* NdNaSe2 (space group R-3m): r2SCAN+rVV10 and r2SCAN electron Frohlich coupling 1.75, electron polaron binding 47 meV, electron polaron mass 0.68 m_e, mean longitudinal polar phonon 26 meV
* C2H9Ag2N2S3Sb (space group Pc): r2SCAN+rVV10 and r2SCAN electron Frohlich coupling 2.20, electron polaron binding 69 meV, electron polaron mass 2.0 m_e, mean longitudinal polar phonon 30 meV
* Ba2P7I (space group P21/m): r2SCAN+rVV10 and r2SCAN electron Frohlich coupling 1.77, electron polaron binding 29 meV, electron polaron mass 1.1 m_e, hole Frohlich coupling 2.14, hole polaron binding 36 meV, mean longitudinal polar phonon 16 meV
* Nb2Ca4O9 (space group P2_1/c): r²SCAN electron Frohlich coupling 3.47, electron polaron binding 253 meV, mean longitudinal polar phonon 69 meV